Calculated properties

Mg2NiBr6 in C2/m; r2SCAN+U+rVV10; net magnetisation M of the isolated layer: 2 μB per formula unit; layer thickness between outermost atomic planes: 3.04 angstrom; strain ε of the layer when freed from the bulk: 0.0 %; interlayer d-spacing of the bulk: 6.24 angstrom; nearest atom-pair distance across the interlayer gap: 3.89 angstrom
C8H5CoKO5 in C2/c; r2SCAN+rVV10; net magnetisation M of the isolated layer: 0.00 μB per formula unit; layer thickness between outermost atomic planes: 12.97 angstrom; interlayer d-spacing of the bulk: 10.13 angstrom; nearest atom-pair distance across the interlayer gap: 2.00 angstrom
NbSe2 in R3m; r2SCAN+rVV10; net magnetisation M of the isolated layer: 1 μB per formula unit; layer thickness between outermost atomic planes: 3.35 angstrom; strain ε of the layer when freed from the bulk: 0.0 %; interlayer d-spacing of the bulk: 6.46 angstrom; nearest atom-pair distance across the interlayer gap: 3.71 angstrom